crystal, space group, functional, result
Rb2CaMnBr6, R-3, r²SCAN+U+rVV10, electric field gradient (EFG) V_zz at rubidium nuclei 1.50 ×10²¹ V/m²; EFG asymmetry parameter η at the Rb site 0.00; magnitude of C_Q(Rb) 4.85 MHz; highest ν_NQR(Rb) 2.42 MHz; electric field gradient (EFG) V_zz at calcium nuclei 0.43 ×10²¹ V/m²; EFG asymmetry parameter η at the Ca site 0.00
MgIn2Ge, P4/mmm, DFT (r2SCAN), electric field gradient (EFG) V_zz at magnesium nuclei 0.11 ×10²¹ V/m²; EFG asymmetry parameter η at the Mg site 0.00; magnitude of C_Q(Mg) 0.537 MHz; highest ν_NQR(Mg) 0.161 MHz; electric field gradient (EFG) V_zz at indium nuclei -3.29 ×10²¹ V/m²; EFG asymmetry parameter η at the In site 0.13
V2Ni9Ge, P4/mmm, DFT (r2SCAN), electric field gradient (EFG) V_zz at vanadium nuclei 1.00 ×10²¹ V/m²; EFG asymmetry parameter η at the V site 0.00; magnitude of C_Q(V) 1.26 MHz; highest ν_NQR(V) 0.270 MHz; electric field gradient (EFG) V_zz at germanium nuclei 0.88 ×10²¹ V/m²; EFG asymmetry parameter η at the Ge site 0.00
Ca5Si2As6, Pbam, DFT (r2SCAN), electric field gradient (EFG) V_zz at silicon nuclei -1.94 ×10²¹ V/m²; EFG asymmetry parameter η at the Si site 0.22